Ti4Ir2Cu3 intermetallic [P-3m1, #164], 193Ir Mössbauer spectrum by r²SCAN → Ir Mössbauer shift δ (w.r.t. Ir metal) 2.41 mm/s
V3IrPt2 intermetallic [P4/mmm, #123], 193Ir Mössbauer spectrum by r²SCAN → Ir Mössbauer shift δ (w.r.t. Ir metal) 1.40 mm/s
V2CoIr intermetallic [P4/mmm, #123], 193Ir Mössbauer spectrum by r²SCAN → Ir Mössbauer shift δ (w.r.t. Ir metal) 2.03 mm/s
La2IrCu intermetallic [P4/mmm, #123], 193Ir Mössbauer spectrum by r²SCAN → Ir Mössbauer shift δ (w.r.t. Ir metal) 2.24 mm/s
Ba5IrAu2 [C2/c], 193Ir Mössbauer spectrum by r²SCAN → Ir Mössbauer shift δ (w.r.t. Ir metal) 3.20 mm/s
SrIrAl [Pbcm], 193Ir Mössbauer spectrum by r²SCAN → Ir Mössbauer shift δ (w.r.t. Ir metal) 1.11 mm/s
La3Ir2 intermetallic [R-3, #148], 193Ir Mössbauer spectrum by r²SCAN → Ir Mössbauer shift δ (w.r.t. Ir metal) 2.58 mm/s